compound & symmetry & system & theory & remark & result \\
\hline
body-centered cubic lithium(100)/tetragonal Zr5Te4(110) & - & - & r²SCAN+rVV10 & - & work of separation W_sep 0.923 J/m^2; shortest nearest-neighbor distance across the interface 2.63 angstrom; contact potential difference -0.504 eV \\
MgZr4C2Bi & P-6m2 & - & r2SCAN & - & unscreened intraband plasma energy 4.16 eV; lowest principal unscreened plasma frequency 1.69 eV; lowest plasmon energy 15.83 eV; plasmonic quality factor −ε1/ε2 at 633 nm 0.15; total solar absorptance of an opaque surface 44 %; visible light transmittance of a 10 nm film 34 % \\
SrPd2SnSb & P4/nmm & - & r2SCAN & - & hyperbolic window width 0.00 eV; avg. Im ε_inter for λ from 800 to 2500 nm 26 \\
Ti2Ta2Rh & I4/mmm & - & r2SCAN & - & dNN(Ti–Rh) 2.72 angstrom; nearest-neighbour Ta–Ta distance 2.80 angstrom \\
MnRhTiTe4 & P1 & - & r2SCAN & - & mean atomic volume 24.5 Å³ per atom \\
YRh2Zn10 & Fmmm & - & r2SCAN & - & Y 4d PDOS at EF (states/eV/Y atom) 1.15; Rh 4d PDOS at EF (states/eV/Rh atom) 0.61; Zn 3d PDOS at EF (states/eV/Zn atom) 0.011 \\
CdS0.25Se0.75/Hg0.3125Cd0.6875Se heterostructure, (001) orientation, at the in-plane lattice constant of ZnTe & - & - & HSE06 with spin–orbit coupling & - & conduction band offset (Hg0.3125Cd0.6875Se relative to CdS0.25Se0.75) -0.423 eV; valence band offset (CdS0.25Se0.75 relative to Hg0.3125Cd0.6875Se) -0.277 eV; calculated Eg(CdS0.25Se0.75) 1.497 eV; calculated Eg(Hg0.3125Cd0.6875Se) 0.797 eV \\
C8H10N2 & P21/c & - & CHGNet 0.3.0+D3(BJ) (machine-learned potential) & without LO-TO splitting & maximum zone-center phonon frequency (no LO-TO splitting) 3004 cm^-1 \\
GeTe & P3m1 & - & r²SCAN+rVV10 & - & ε2 at 0.5 eV excluding the intraband (Drude) term 0.00; ε2 at 0.75 eV excluding the intraband (Drude) term 0.00; ε2 at 1 eV excluding the intraband (Drude) term 0.00; ε2 at 1.25 eV excluding the intraband (Drude) term 0.07; ε2 at 1.5 eV excluding the intraband (Drude) term 2.7; ε2 at 2 eV excluding the intraband (Drude) term 5.7 \\
Ta2V0.083Mg0.917O6 & P42/mnm & random-alloy phase & r²SCAN+U & - & average magnitude of the local V spin moment (atomic spheres) 2.12 μ_B \\
BaCuV2O7 & Pnma & - & r²SCAN shifted to the HSE06 gap & - & refractive index na at 589 nm 2.05; refractive index nb at 589 nm 2.04; real part of the refractive index for E ∥ c at 589 nm 1.94 \\
NiNb2Se6 & C2/m & - & PBEsol+DMFT & - & largest lasting magnetic moment of any d shell in the paramagnetic regime 0.078 μ_B; max. instantaneous d moment 1.681 μ_B; quasiparticle mass renormalisation 1.120 \\
yavapaiite-type BaSn(PO4)2 & - & N(O), site 8j at 0.02 0.26 0.31 & r²SCAN with HSE06 band edges & - & zero-phonon energy for electron capture at a centre of charge 0 3.26 eV; dFC (electron capture, initial charge state 0) 1.38 eV; mean phonon energy of the q → q − 1 electron-capture transition with q = 0 78 meV; Huang–Rhys factor (lower bound) for electron capture in the 0 charge state 17.7; classical energy barrier to non-radiative electron capture by the defect in charge state 0 0.64 eV; PL band maximum ħω_max for radiative capture of a CBM electron in charge state 0 1.89 eV \\
Mg2HgCdSe4 & I-42m & H(i), in the growth that favours it most & r²SCAN+rVV10 with HSE06 band edges & - & formation energy (EF = Eg/2) 1.24 eV \\
ZnPdO3 & R-3 & - & r2SCAN & - & modulus of elasticity in shear 51.0 GPa; E 140 GPa; Poisson ratio (ν) 0.37; ρ 6.89 g/cm^3; bulk modulus 181 GPa; universal anisotropic index 1.9 \\
FrUSe2 & P63/mmc & - & r²SCAN+rVV10 & - & saturation magnetization 0.25 T; spin polarisation at the Fermi level 100 % \\
ScNi5B2 & Immm & - & r2SCAN & - & elastic tensor component C11 286 GPa; elastic tensor component C12 167 GPa; elastic tensor component C13 171 GPa; elastic tensor component C22 364 GPa; elastic tensor component C23 148 GPa; elastic tensor component C33 300 GPa \\
Cd2HfSnO6 & R3 & - & MACE-MPA-0 (machine-learned potential) & - & mean atomic volume 12.9 Å³ per atom \\
Ba3Pd2In4 & C2/m & - & r2SCAN & - & ΔHf -0.56 eV/atom \\
Y6MnSi2S14 & P3 & - & r2SCAN & - & conduction-band effective mass parallel to the ab plane 1.3 m₀; effective mass of electrons along the crystallographic c axis 0.72 m₀ \\
YMgRh4Sb2 & R-3m & - & r2SCAN & - & volume-normalised absorption cross-section of a small spherical particle in water over 400–700 nm 19 μm²/μm³; volume-normalised absorption cross-section of a small spherical particle in water over 700–1350 nm 6.7 μm²/μm³ \\
VCoAl & Cmcm & - & r2SCAN & - & Vzz(V) -3.28 ×10²¹ V/m²; vanadium electric field gradient (EFG) asymmetry parameter 0.14; magnitude of e²qQ/h at the V site 4.13 MHz; frequency of the uppermost V NQR line 0.883 MHz; Vzz(Co) 3.41 ×10²¹ V/m²; cobalt electric field gradient (EFG) asymmetry parameter 0.27 \\
Sr3Al2SnO9 & P-3m1 & - & HSE06 & doubtful: the average over energy may be far from the value at the Fermi level itself, and can even change the other way & density of electronic states g(E) within roughly 0.4 eV on either side of the Fermi level 0.430 states/eV per atom \\
Sr2Rh2Al & C2/c & - & r2SCAN & - & Vzz(Al) -2.65 ×10²¹ V/m²; aluminum electric field gradient (EFG) asymmetry parameter 0.76; magnitude of e²qQ/h at the Al site 9.41 MHz; frequency of the uppermost Al NQR line 2.59 MHz \\